DFT results

r2SCAN+rVV10 predicts that TiN(100) [Fm-3m] grown on CuInTe₂(001) [I-42d] (remark: this method failed a lab check: work of separation) has an ideal work of separation of 0.768 J m⁻².